Simulation summary

According to r²SCAN, BiPd6V (P4/mmm, #123) has a magnetic moment of 0.00 Bohr magnetons per atom.